{"compound": "AgSnF7", "space_group": "Cm", "method": "DFT-r2SCAN", "E_f [eV/atom]": -1.87}
{"compound": "BeHfN2", "space_group": "P63mc", "method": "DFT-r2SCAN", "E_f [eV/atom]": -1.45}
{"compound": "Li2PtSi3", "space_group": "P63/mmc", "method": "BEEF-vdW", "E_f [eV/atom]": -0.44}
{"compound": "Mn3Co6Sn2Te", "space_group": "Immm", "method": "DFT-r2SCAN", "E_f [eV/atom]": -0.11}
{"compound": "TiNbCo6", "space_group": "P-6m2", "method": "SevenNet-l3i5 (machine-learned potential)", "E_f [eV/atom]": -0.23}
{"compound": "CsKS", "space_group": "Pnma", "method": "DFT-PBEsol", "E_f [eV/atom]": -1.08}
{"compound": "BaTbFe3O7", "space_group": "Cmm2", "method": "PBE+U", "E_f [eV/atom]": -2.41}
{"compound": "AgInP2Se6", "space_group": "R3", "method": "r2SCAN+rVV10", "E_f [eV/atom]": -0.31}
{"compound": "RbMgIBr2", "space_group": "P4/mbm", "method": "DFT-r2SCAN", "E_f [eV/atom]": -1.68}
{"compound": "Ba2Cd", "space_group": "I4/mmm", "method": "r2SCAN+rVV10", "E_f [eV/atom]": -0.25}
{"compound": "Ir5PtBe3", "space_group": "I4mm", "method": "DFT-r2SCAN", "E_f [eV/atom]": -0.43}
{"compound": "VP2", "space_group": "C2/m", "method": "DFT-r2SCAN", "E_f [eV/atom]": -0.66}